First-principles data

When Cs2PtH4 (I4/mmm, No. 139) is calculated with r²SCAN, the net moment per formula unit is 0.00 μB.
When In2Se3 (C2, No. 5) is calculated with r2SCAN+rVV10, the net moment per formula unit is 0.00 μB.
We ran PBE on LiIrB (Fddd, No. 70) and found that its net moment per formula unit is 0.00 μB.
We ran r2SCAN+U on CuNiAlF6 (P-31c, No. 163) and found that its net moment per formula unit is 0.00 μB.
We ran r²SCAN on Fe3SnSi (P-6m2, No. 187) and found that its net moment per formula unit is 6.86 μB.
When Ti5Mn4Fe (P4/mmm, No. 123) is calculated with PBEsol, the net moment per formula unit is 0.30 μB.
We ran HSE06+D3 on jamesonite (Pb4FeSb6S14) (remark: D3 may have made this false; in its own antiferromagnetic order) and found that its net moment per formula unit is 0.00 μB.
We ran HSE06 on baddeleyite-type ScOF and found that its net moment per formula unit is 0.00 μB.
We ran r²SCAN on GdNiAl2 (Cmcm, No. 63) and found that its net moment per formula unit is 7.4 μB.
We ran r2SCAN+rVV10 on Cd13Sb10 (P-1, No. 2) and found that its net moment per formula unit is 0.00 μB.
When CaPdF4 (I4/mcm, No. 140) is calculated with r²SCAN, the net moment per formula unit is 0.00 μB.
When Be19SiN10S2 (P63/mmc) is calculated with r²SCAN, the net moment per formula unit is 0.00 μB.